{"compound": "Y4AsP2Se", "space_group": "P2/m", "system": "(001)-plane biaxial strain: +1.5%, cell clamped out of plane", "method": "BEEF-vdW", "density of states within about 0.2 eV of the Fermi level [states/eV per atom]": 0.236, "energy relative to the unstrained cell [meV/atom]": 6.070, "mean in-plane stress, positive in tension [GPa]": 2.693}
{"compound": "MoSTe", "space_group": "P3m1", "method": "BEEF-vdW", "density of states within about 0.2 eV of the Fermi level [states/eV per atom]": 0.356}
{"compound": "WCo2", "space_group": "Fd-3m", "system": "ferromagnetic", "method": "PBEsol", "density of states within about 0.2 eV of the Fermi level [states/eV per atom]": 1.623, "spin polarisation near the Fermi level [%]": -7.96, "largest spin moment on one atom [μB]": 0.157}
{"compound": "MgAgBi", "space_group": "F-43m", "system": "(110) facet, d_slab = 21.1 Å", "method": "HSEsol", "density of states within about 0.2 eV of the Fermi level [states/eV per atom]": 0.133}
{"compound": "FeNi2Au", "space_group": "R-3m", "system": "under biaxial strain of -0.75% in the (0001) plane", "method": "PBEsol", "density of states within about 0.2 eV of the Fermi level [states/eV per atom]": 0.887, "mean Fermi velocity [10⁵ m/s]": 3.725, "spin polarisation near the Fermi level [%]": -61.72, "largest spin moment on one atom [μB]": 2.671, "energy relative to the unstrained cell [meV/atom]": 1.423, "mean in-plane stress, positive in tension [GPa]": -2.568}
{"compound": "Sr2CuPBi", "space_group": "P2_1/m", "method": "LDA", "density of states within about 0.2 eV of the Fermi level [states/eV per atom]": 0.577}
{"compound": "Ge3Si4C3", "space_group": "Cm", "system": "at a pressure of 4 GPa", "method": "HSE06", "remark": "doubtful: the k-mesh, or the interpolation on it, may be too coarse", "density of states within about 0.2 eV of the Fermi level [states/eV per atom]": 0.074}
{"compound": "NbMoN", "space_group": "P4/nmm", "system": "(100) facet, d_slab = 10.8 Å", "method": "r2SCAN", "density of states within about 0.2 eV of the Fermi level [states/eV per atom]": 0.481}
{"compound": "TiAuZn4", "space_group": "P6/mmm", "system": "in the unit cell of ZrAuZn4", "method": "HSE06", "density of states within about 0.2 eV of the Fermi level [states/eV per atom]": 0.435}
{"compound": "MgV4InN2", "space_group": "P-6m2", "method": "r2SCAN", "density of states within about 0.2 eV of the Fermi level [states/eV per atom]": 0.717}
{"compound": "La2PdZnAs2O2", "space_group": "P-4m2", "method": "PBEsol", "density of states within about 0.2 eV of the Fermi level [states/eV per atom]": 0.440}
{"compound": "CaInAlGe2", "space_group": "P3m1", "system": "in the unit cell of SrInAlGe2", "method": "HSE06", "density of states within about 0.2 eV of the Fermi level [states/eV per atom]": 0.055}
{"compound": "BaAgSn", "space_group": "P6_3/mmc", "method": "rev-vdW-DF2", "density of states within about 0.2 eV of the Fermi level [states/eV per atom]": 1.243}
{"compound": "Hf3B2", "space_group": "P4/mbm", "system": "in the unit cell of Ta3B2", "method": "OFR2", "density of states within about 0.2 eV of the Fermi level [states/eV per atom]": 0.802}
{"compound": "CoIrSi4", "space_group": "R-3m", "method": "HSEsol+SOC", "density of states within about 0.2 eV of the Fermi level [states/eV per atom]": 0.242}
{"compound": "RhAgTe4", "space_group": "P2/m", "system": "(100) surface, 15.4 Å film", "method": "MVS", "density of states within about 0.2 eV of the Fermi level [states/eV per atom]": 0.284}
{"compound": "Zr3Ir2PdAl3", "space_group": "P-62m", "method": "TPSS", "density of states within about 0.2 eV of the Fermi level [states/eV per atom]": 0.424}
{"compound": "Rh5PtNi4", "space_group": "P3m1", "method": "r2SCAN", "density of states within about 0.2 eV of the Fermi level [states/eV per atom]": 1.226, "spin polarisation near the Fermi level [%]": -17.87, "largest spin moment on one atom [μB]": 0.974}
{"compound": "V2Zn5Pt", "space_group": "C222", "method": "HSE12s", "remark": "doubtful: the cell isn't fully relaxed", "density of states within about 0.2 eV of the Fermi level [states/eV per atom]": 0.273, "spin polarisation near the Fermi level [%]": -8.38, "largest spin moment on one atom [μB]": 2.517}
{"compound": "Cs2RbWCl6", "space_group": "Fm-3m", "method": "PBEsol", "density of states within about 0.2 eV of the Fermi level [states/eV per atom]": 1.335}
{"compound": "TaCo2In", "space_group": "Fm-3m", "system": "in the unit cell of TaRu2In", "method": "r2SCAN+rVV10", "density of states within about 0.2 eV of the Fermi level [states/eV per atom]": 0.341, "mean Fermi velocity [10⁵ m/s]": 3.622, "spin polarisation near the Fermi level [%]": 23.85, "largest spin moment on one atom [μB]": 1.278}
{"compound": "ZrWS3Te", "space_group": "P3m1", "method": "HSE06", "density of states within about 0.2 eV of the Fermi level [states/eV per atom]": 0.287}
{"compound": "Ru2B3", "space_group": "P6_3/mmc", "method": "OFR2", "density of states within about 0.2 eV of the Fermi level [states/eV per atom]": 0.203}
{"compound": "Nb6Mn5Ru", "space_group": "Immm", "system": "(001) facet, d_slab = 19.4 Å", "method": "r2SCAN", "density of states within about 0.2 eV of the Fermi level [states/eV per atom]": 0.497}
{"compound": "TiCu2Al", "space_group": "P6_3/mmc", "method": "PBEsol", "density of states within about 0.2 eV of the Fermi level [states/eV per atom]": 0.432, "shear modulus (Hill average) [GPa]": 79.27, "Young's modulus (Hill average) [GPa]": 201.0, "elastic constant C11 [GPa]": 259.0, "elastic constant C12 [GPa]": 103.0, "elastic constant C13 [GPa]": 73.18}
{"compound": "Cr6InP", "space_group": "Pm-3", "method": "HSE06", "density of states within about 0.2 eV of the Fermi level [states/eV per atom]": 0.410, "shear modulus (Hill average) [GPa]": 95.90, "Young's modulus (Hill average) [GPa]": 245.5, "elastic constant C11 [GPa]": 306.0, "elastic constant C12 [GPa]": 126.1, "elastic constant C44 [GPa]": 100.1}
{"compound": "CrSi", "space_group": "P2_1/c", "system": "uniaxial [100] strain of -1%", "method": "rSCAN", "density of states within about 0.2 eV of the Fermi level [states/eV per atom]": 0.615}
{"compound": "Zr4MoN4", "space_group": "I4/m", "method": "MS-PBEl", "density of states within about 0.2 eV of the Fermi level [states/eV per atom]": 0.224}
{"compound": "ZrTe", "space_group": "P-6m2", "system": "(10-10)-plane biaxial strain: +2.4%, cell clamped out of plane", "method": "LDA", "density of states within about 0.2 eV of the Fermi level [states/eV per atom]": 0.149, "energy relative to the unstrained cell [meV/atom]": 21.52, "mean in-plane stress, positive in tension [GPa]": 5.880}
{"compound": "CaCuP", "space_group": "P63/mmc", "method": "rSCAN", "remark": "doubtful: the average over energy may be far from the value at the Fermi level itself, and can even change the other way", "density of states within about 0.2 eV of the Fermi level [states/eV per atom]": 0.091}
{"compound": "Zr3Nb3Ir2", "space_group": "Pmm2", "system": "[100], [001] shear strain component = +1.12%", "method": "LDA", "density of states within about 0.2 eV of the Fermi level [states/eV per atom]": 0.853}
{"compound": "ScTi2Zn6", "space_group": "P6/mmm", "system": "in the unit cell of ScZr2Zn6", "method": "LAK", "density of states within about 0.2 eV of the Fermi level [states/eV per atom]": 0.702}